mBEEF run on TaCr5 [Cmmm] finished: cell volume (12 atoms) = 145.2 Å³, volume per atom = 12.10 Å³
WC run on InYN2 [R3m] finished: cell volume (hexagonal axes, Z = 3) = 203.2 Å³
r2SCAN+rVV10 run on TiMnNi2Be4 [I4/mmm] finished: cell volume = 160.2 Å³, number of atoms in the cell = 16
r²SCAN run on Pt2B [Fddd] finished: cell volume = 630.4 Å³, number of atoms in the cell = 48
r2SCANh run on CsAgF4 [I4/mcm] finished: cell volume (Z = 4) = 493.9 Å³
MACE-MPA-0 (machine-learned potential) run on MnCo5As [P4/mmm] finished: cell volume = 83.81 Å³, number of atoms in the cell = 7
r²SCAN run on Ca2HgAl [P4/mmm] finished: cell volume = 105.0 Å³, number of formula units Z = 1
PBE+U run on Y2CoOsO7 [Imma] finished: cell volume = 530.6 Å³, number of formula units Z = 4
rev-vdW-DF2 run on orthorhombic PdS2 finished: cell volume (12 atoms) = 230.2 Å³, volume per atom = 19.18 Å³
PBE run on Si3GeC2O2S2 [P1] finished: cell volume = 167.4 Å³, number of formula units Z = 1, volume per atom = 16.74 Å³
r²SCAN run on MgMoN2 [P-6m2] finished: cell volume = 77.92 Å³, number of formula units Z = 2, volume per atom = 9.740 Å³
PET-OMat-S (machine-learned potential) run on CrCo4Ga3 [P4/mmm] finished: cell volume (8 atoms) = 95.20 Å³
PBEsol run on Ag2Cd [P6_3/mmc] finished: cell volume = 450.0 Å³, number of atoms in the cell = 24
LDA run on WSnS2Se2 [P-6m2] finished: cell volume = 121.0 Å³, number of formula units Z = 1, volume per atom = 20.17 Å³
PET-OMat-S (machine-learned potential) run on BaAgAuGa2 [Imm2] finished: cell volume = 241.2 Å³, number of formula units Z = 2
r²SCAN run on Zn2GaAl3O8 [R-3m] finished: cell volume (hexagonal axes, 42 atoms) = 404.9 Å³, volume per atom = 9.640 Å³
PBE run on Eu3(PO4)2 [R-3m] finished: cell volume (hexagonal axes) = 514.0 Å³, number of atoms in the cell = 39
r²SCAN run on CuAl [C2/m] finished: cell volume (Z = 6) = 158.4 Å³
PBE run on SrPdIn2 [Cmcm] finished: cell volume = 405.4 Å³, number of formula units Z = 4
r²SCAN run on LuMn4Be10SiAs9 [Cm] finished: cell volume = 788.0 Å³, number of formula units Z = 2
SCAN run on PbSnSe2 [R-3m] finished: cell volume (hexagonal axes) = 337.0 Å³, number of atoms in the cell = 12
PET-OMat-S (machine-learned potential) run on TiCo2PtAl2 [Amm2] finished: cell volume (Z = 2) = 160.1 Å³
MS1 run on Zr2Nb2FeCo [P42_12] finished: cell volume (12 atoms) = 199.7 Å³
HSE06 run on PtGeSi [F-43m] finished: cell volume = 202.9 Å³, number of formula units Z = 4
r²SCAN run on Pd4PtCu5 [P4/mmm] finished: cell volume = 132.6 Å³, number of formula units Z = 1
Tersoff (force field) run on GaN [R3m] finished: cell volume (hexagonal axes, Z = 15) = 341.4 Å³
PET-OMat-S+D3(BJ) (machine-learned potential) run on L-SbOF [Pnma] finished: cell volume (Z = 4) = 197.7 Å³, volume per atom = 16.47 Å³
r²SCAN run on FeSbS [P2_1/c] finished: cell volume = 197.2 Å³, number of atoms in the cell = 12
PBEsol run on MgTe [Fm-3m] finished: cell volume (Z = 4) = 209.6 Å³
HSE06 run on Ru2Rh [R32] finished: cell volume (hexagonal axes, 18 atoms) = 238.7 Å³
r2SCAN+rVV10 run on CaSb4Te7 [P-3m1] finished: cell volume = 394.3 Å³, number of atoms in the cell = 12
PBEsol run on quartz-type GeO2 finished: cell volume (9 atoms) = 122.6 Å³